ordered CuTlSi0.5Ge0.5Se4 in C2 by B3PW91 => calculated minimum direct energy gap 1.473 eV